| Compound | Method | Calculated offset of the lowest direct gap above the band gap Eg in a free-standing single layer [eV] | IP of the freestanding monolayer [eV] | Vacuum level offset ΔE_vac between the two sides of an isolated layer [eV] | Calculated band gap shift of the free-standing single layer relative to the bulk [eV] | 2D magnetization M2D of a freestanding layer [μB per nm²] |
|---|---|---|---|---|---|---|
| 1T-titanium disulphide | r²SCAN+rVV10 | 0.33 | 6.09 | 0.00 | 0.16 | 0 |